First-principles data

Crystal; Space group; Theory; Result
monoclinic LaNi3PdGa; P2/m; DFT-r2SCAN; "reflectivity at 450 nm 56 %; reflectivity at 550 nm 60 %; reflectivity at 633 nm 63 %; reflectivity at 650 nm 63 %"
monoclinic ordered Sr0.5Ca0.5MgCl4; P2/m; r2SCAN+rVV10; "electron effective mass along b 0.42 m0; conduction-band effective mass along the [101] axis 0.54 m0; effective mass mn* for electrons 2° away from [10−1] 1.0 m0"